Ag3TeSe in R-3m / r2SCAN+rVV10 / g(E_F) 0.012 per eV per atom
Ca3Mo2O7 in Cc / r2SCAN+U / vibrational free energy at 50 K 62 meV per atom / vibrational free energy at 100 K 60 meV per atom / vibrational free energy at 200 K 52 meV per atom / vibrational free energy at 298 K 36 meV per atom / vibrational free energy at 600 K -52 meV per atom / vibrational free energy at 1000 K -224 meV per atom
NiSbTe in P21/c, monoclinic / hybrid DFT (HSE06) / calculated band-gap energy 0.00 eV
Na4WO5 in P-1 / DFT (r2SCAN) / average volume per atom 11.9 Å³/atom
BaMg2P2 in P-3m1, trigonal, K-on-Ba substitution / hybrid DFT (HSE06) / E(0/1-) - E_VBM 0.05 eV / E_CBM - E(0/1-) 1.74 eV
monoclinic ZrO2 in P21/c, monoclinic, pair made of a C-on-O substitution and an O-site vacancy / DFT (r2SCAN) (remark: C_O–v_O(+8) is lower with its parts further apart; the host may rearrange around C_O–v_O(+8); C_O–v_O(+8) may not be converged; C_O–v_O(+6) may not be converged) / E(8+/6+) - E_VBM 0.59 eV
C14H8CuN6O2 in P-1, triclinic / r2SCAN+rVV10 / shear modulus 6.7 GPa / elastic modulus (E) 17.6 GPa / Poisson coefficient 0.31 / ρ 1.90 g/cm3 / bulk modulus (K) 14.6 GPa / A^U 5.2
Tl(0001)–ZrO2(101) (tetragonal zirconia structure) interface / r2SCAN+rVV10 / interlayer distance at the interface 2.60 Å
CsRbCdBr4 in P21/m, monoclinic / r2SCAN+rVV10 / distance to the convex hull 30 meV per atom / cohesive energy 2.88 eV atom⁻¹ / ρ 4.12 g/cm3
4H-SnS2, Sb-on-Sn substitution, under the most favorable growth conditions for the defect / r2SCAN+rVV10 with HSE06 band edges / defect formation energy at the valence band maximum (q = +1) -0.97 eV / defect formation energy at the valence band maximum (q = -1) 2.27 eV
HfTi2N4 in C2/m, monoclinic / DFT (r2SCAN) / ρ 6.03 g/cm3 / E_hull (compound itself excluded from the hull) 11 meV per atom / cohesive energy 6.73 eV atom⁻¹
TiSi2 on BP(110) / r2SCAN with HSE06 band edges (remark: this method failed a lab check: a barrier's change between two contacts on one III–V crystal; this method failed a lab check: a barrier's change between two nitrides or other such compounds on Si or Ge) / electron barrier height 1.16 eV / hole barrier height 0.783 eV
Ca3YMg4 in P4/mmm, tetragonal / DFT (r2SCAN) / net magnetic moment μ 0.05 Bohr magnetons per atom
BaFe4Sb2O12 in I4/m / r2SCAN+U and HSE06 / clamped-ion dielectric permittivity ε(∞) 4.32 / ionic contribution to the dielectric constant 13.5 / n 2.08 / linear birefringence 0.118 / normal-incidence reflectance below the band gap 0.123 / electronic polarizability 29.9 Å³ per formula unit
NaI in Fm-3m / revPBE+D3 / B_0 19 GPa [measured: bulk modulus 14.87 GPa (NaCl structure, ultrasonic)]
Rb2AuI in R-3m, rhombohedral / r2SCAN+rVV10 / distance to the convex hull 63 meV per atom / cohesive energy 2.65 eV atom⁻¹ / ρ 4.62 g/cm3 / formation enthalpy with spin-orbit coupling -0.881 eV atom⁻¹
TiCoP in Pnma, orthorhombic, valence-band holes / r2SCAN + SOC (remark: The undoped crystal's own electrons and holes change the coefficient by 10 μV/K or more up to 10²¹ per cm³ at 300 K, up to 10²¹ at 600 K and up to 10²¹ at 900 K, and the second set's often at heavier doping and lower temperature too. Those values, of which some even have their sign reversed, hang on the overlap, and on giving electrons and holes the same relaxation time. r2SCAN can close a real gap. HSE06 gives these bands no gap) / S (300 K, doping 1e+18 cm⁻³) 4 uV/K / S (300 K, doping 1e+19 cm⁻³) 5 uV/K / S (300 K, doping 1e+20 cm⁻³) 13 uV/K / S (300 K, doping 1e+21 cm⁻³) 51 uV/K
periclase (MgO), pair made of an Al-on-Mg substitution and a N-on-O substitution / PBE0 / E(2+/1+) - E_VBM 0.91 eV / E(1+/0) - E_VBM 2.16 eV
Sc3Cu8Ag in P3m1, trigonal / DFT (r2SCAN) / elastic constant C11 190 GPa / elastic constant C12 96.5 GPa / elastic constant C13 84.4 GPa / elastic constant C33 200 GPa / elastic constant C44 42.6 GPa / elastic constant C14 -1.9 GPa
half-Heusler MnCoSb in F-43m / DFT (r2SCAN) / imaginary part of the interband dielectric function at 3 eV 15 / imaginary part of the interband dielectric function at 5 eV 10
Ce2NCl3 in Ibam / r2SCAN+U / formation energy per atom -2.52 eV atom⁻¹
SnHgSeTe in Pmc21, orthorhombic / SCAN+rVV10 / formation energy per atom -0.16 eV atom⁻¹
Pb(OH)Cl in C2/m, H vacancy / r2SCAN+rVV10 with HSE06 band edges (remark: further charges may be stable) / emission bandwidth at 300 K for electron capture by a center of charge 0 0.57 eV
Ba3SrMg in C2/m / DFT (r2SCAN) / cohesive energy 1.92 eV atom⁻¹ / ρ 3.18 g/cm3